| Formula | Symmetry | Case | Functional | Remark | Result |
|---|---|---|---|---|---|
| monoclinic lanthanum oxyorthosilicate | - | (102)-oriented surface, 2 O termination above O | r²SCAN | - | energy of occupied surface states above the valence band maximum 0.56 eV; energy of the lowest unoccupied surface state below the CBM 0.14 eV; mean tensile surface stress (τ11 + τ22)/2 0.3 N/m |
| MnTiF6 | Fm-3m | (110) surface, ending in 2 F over MnTiF2 | r2SCAN+U | - | energy of occupied surface states above the valence band maximum 0.21 eV; energy of the lowest unoccupied surface state below the CBM 0.23 eV; mean tensile surface stress (τ11 + τ22)/2 0.5 N/m |
| ilmenite LN | - | (10-17)-oriented surface, O termination above a half-occupied layer of Li, O and Nb2O2 | r²SCAN | - | energy of occupied surface states above the valence band maximum 0.20 eV; mean tensile surface stress (τ11 + τ22)/2 0.5 N/m |
| CrVMoO7 | P-1 | (010)-oriented surface, O termination above CrO2 | r2SCAN+U | - | energy of occupied surface states above the valence band maximum 0.11 eV; energy of the lowest unoccupied surface state below the CBM 0.12 eV; mean tensile surface stress (τ11 + τ22)/2 0.8 N/m |
| SmTiO3Cl | C2/m | (010) surface, ending in SmTiO3Cl over SmTiO3Cl | r²SCAN | 4f levels left out | energy of occupied surface states above the valence band maximum 0.50 eV; mean tensile surface stress (τ11 + τ22)/2 1.0 N/m |
| RbNdW2O8 | C2/c | (20-1)-oriented surface, O (out of 3 O) termination above 2 O (out of 3 O), W, O, RbNd, O, W, 3 O, 3 O and W | r²SCAN | 4f levels left out | energy of occupied surface states above the valence band maximum 0.15 eV; mean tensile surface stress (τ11 + τ22)/2 0.6 N/m |
| tarapacaite (potassium chromate(VI)) | - | (100)-oriented surface, K termination above 3 O, Cr and KO | r²SCAN | - | energy of occupied surface states above the valence band maximum 0.66 eV; mean tensile surface stress (τ11 + τ22)/2 0.2 N/m |
| MgGe2O5 | C2/c | (110)-oriented surface, O termination above MgGeO | r²SCAN | - | energy of occupied surface states above the valence band maximum 0.37 eV; energy of the lowest unoccupied surface state below the CBM 0.31 eV; mean tensile surface stress (τ11 + τ22)/2 0.6 N/m |
| Bi3GaS6 | Cmc2_1 | (110)-oriented surface, S termination above Bi | r2SCAN+rVV10 | - | energy of occupied surface states above the valence band maximum 0.20 eV; mean tensile surface stress (τ11 + τ22)/2 0.9 N/m |
| CrVO4-type indium(III) phosphate | - | (111)-oriented surface, a half-occupied layer of In termination above O | r²SCAN | - | energy of occupied surface states above the valence band maximum 1.43 eV; mean tensile surface stress (τ11 + τ22)/2 -0.7 N/m |
| La3CuO2S3 | Pnma | (013)-oriented surface, O termination above CuO | r²SCAN | - | energy of occupied surface states above the valence band maximum 0.26 eV; mean tensile surface stress (τ11 + τ22)/2 1.4 N/m |
| BaCuTaSe4 | P2_1/m | (102)-oriented surface, Se (out of 3 Se) termination above Cu, Ta, Ba, Se, 2 Se (out of 3 Se) and 3 Se | r2SCAN+rVV10 | - | energy of occupied surface states above the valence band maximum 0.39 eV; mean tensile surface stress (τ11 + τ22)/2 0.5 N/m |
| NaBr·2H2O | P2_1/c | (100)-oriented surface, 2 H termination above Br | r2SCAN+rVV10 | - | energy of occupied surface states above the valence band maximum 0.33 eV; mean tensile surface stress (τ11 + τ22)/2 0.3 N/m |
| Ga7AlO12 | P-1 | (010) surface, ending in O over Ga, O and Ga | r²SCAN | - | energy of occupied surface states above the valence band maximum 0.54 eV; mean tensile surface stress (τ11 + τ22)/2 -0.7 N/m |
| olivine-type Ca2SnS4 | - | (010)-oriented surface, a half-occupied layer of Ca termination above S | r2SCAN+rVV10 | - | energy of occupied surface states above the valence band maximum 0.25 eV; mean tensile surface stress (τ11 + τ22)/2 0.6 N/m |
| LaMoO4F | C2/m | (001) surface, ending in O over Mo | r²SCAN | - | energy of occupied surface states above the valence band maximum 0.20 eV; mean tensile surface stress (τ11 + τ22)/2 0.6 N/m |
| Na3YBr6 | P21/c | (10-1) surface, ending in Br over Br, Br and Na | r2SCAN+rVV10 | - | energy of occupied surface states above the valence band maximum 0.62 eV; mean tensile surface stress (τ11 + τ22)/2 0.2 N/m |
| GdMoO4Cl | C2/m | (001) surface, ending in Cl over Gd, 2 O, O and Mo | r²SCAN | - | energy of occupied surface states above the valence band maximum 0.52 eV; mean tensile surface stress (τ11 + τ22)/2 0.2 N/m |
| RhVO4 (rhodium vanadate) | Cmcm | (110)-oriented surface, V termination above O | r²SCAN | - | energy of occupied surface states above the valence band maximum 0.66 eV; mean tensile surface stress (τ11 + τ22)/2 0.3 N/m |
| Ba2Ni2ClF7 | P2_1/m | (010)-oriented surface, a half-occupied layer of F termination above Ba2Ni2ClF | r2SCAN+U | - | energy of occupied surface states above the valence band maximum 0.30 eV; energy of the lowest unoccupied surface state below the CBM 0.49 eV; mean tensile surface stress (τ11 + τ22)/2 1.3 N/m |
| FeNbO4 | C2/m | (001) surface, ending in O over O and FeO | r2SCAN+U | - | energy of occupied surface states above the valence band maximum 0.27 eV; mean tensile surface stress (τ11 + τ22)/2 4.0 N/m |
| NiSiO3 (nickel metasilicate) | C2/c | (110)-oriented surface, O termination above Ni and O | r2SCAN+U | - | energy of occupied surface states above the valence band maximum 0.35 eV; energy of the lowest unoccupied surface state below the CBM 0.16 eV; mean tensile surface stress (τ11 + τ22)/2 1.4 N/m |
| BaB4O7 | Pnma | (100) surface, ending in 2 O over 2 B | r²SCAN | - | energy of occupied surface states above the valence band maximum 0.50 eV; energy of the lowest unoccupied surface state below the CBM 2.03 eV; mean tensile surface stress (τ11 + τ22)/2 0.3 N/m |
| HfZrO4 | P21/c | (11-1) surface, ending in O over HfZrO2 | r²SCAN | - | energy of occupied surface states above the valence band maximum 0.23 eV; energy of the lowest unoccupied surface state below the CBM 0.32 eV; mean tensile surface stress (τ11 + τ22)/2 0.9 N/m |
| Ba2TeF2 | I4/mmm | (001)-oriented surface, a half-occupied layer of Te termination above Ba | r2SCAN+rVV10 | - | energy of occupied surface states above the valence band maximum 0.41 eV; energy of the lowest unoccupied surface state below the CBM 0.36 eV; mean tensile surface stress (τ11 + τ22)/2 -0.5 N/m |
| Rb2GeB4O9 | P2_1 | (100)-oriented surface, O (out of BO) termination above B, O, O, BO, O, 2 O, BO, B (out of BO) and Rb3Ge2O2 | r²SCAN | - | energy of occupied surface states above the valence band maximum 1.58 eV; mean tensile surface stress (τ11 + τ22)/2 -0.2 N/m |
| InOF (indium oxyfluoride) | Fddd | (001)-oriented surface, a half-occupied layer of F termination above O | r²SCAN | - | energy of occupied surface states above the valence band maximum 0.55 eV; mean tensile surface stress (τ11 + τ22)/2 3.5 N/m |
| BiCoSeO6 | P-31c | (10-10)-oriented surface, a half-occupied layer of Bi2O4 termination above CoSe | r2SCAN+U | - | energy of occupied surface states above the valence band maximum 0.17 eV; mean tensile surface stress (τ11 + τ22)/2 0.0 N/m |
| GaRhF6 | R-3 | (10-14) surface, ending in 2 F over GaRhF2 | r²SCAN | - | energy of occupied surface states above the valence band maximum 0.64 eV; energy of the lowest unoccupied surface state below the CBM 0.50 eV; mean tensile surface stress (τ11 + τ22)/2 0.3 N/m |
| Al2TiO5 (aluminium titanate) | Cmc2_1 | (010)-oriented surface, O termination above O and Ti | r²SCAN | - | energy of occupied surface states above the valence band maximum 0.39 eV; energy of the lowest unoccupied surface state below the CBM 0.17 eV; mean tensile surface stress (τ11 + τ22)/2 0.8 N/m |
| strontianite (SrCO3) | Pnma | (001) surface, ending in SrO over 2 O | r²SCAN | - | energy of occupied surface states above the valence band maximum 0.25 eV; mean tensile surface stress (τ11 + τ22)/2 0.2 N/m |
| Ca2SnO4 (calcium orthostannate) | Pbam | (111)-oriented surface, 2 O termination above CaO | r²SCAN | - | energy of occupied surface states above the valence band maximum 0.52 eV; mean tensile surface stress (τ11 + τ22)/2 0.2 N/m |